r²SCAN run on Zr32GeTe31 (space group No. 8) finished: volume of the conventional unit cell (128 atoms) = 3156 Å³, volume per atom = 24.66 Å³
SevenNet-l3i5 (machine-learned potential) run on chalcopyrite ZnGeAs2 finished: conventional cell volume = 377.1 Å³, number of formula units Z = 4
GGA-PBEsol run on Ti5RuFe4 (space group No. 123) finished: unit cell volume = 127.7 Å³, number of formula units Z = 1
CHGNet 0.3.0 (machine-learned potential) run on LaIrCoO6 (space group P312) finished: volume of the unit cell (Z = 1) = 117.4 Å³
r²SCAN run on ScNbCo4 (space group No. 216) finished: unit cell volume (Z = 4) = 303.3 Å³, volume per atom = 12.64 Å³
r2SCAN+rVV10 run on Ge finished: cell volume V = 181.0 Å³, number of atoms in the cell = 8
PBE+U run on Sr3Cr2MnO9 (space group P63/mmc) finished: unit cell volume (30 atoms) = 359.4 Å³
GGA-PBEsol run on KIF (space group No. 139) finished: unit-cell volume = 324.3 Å³, number of atoms in the cell = 12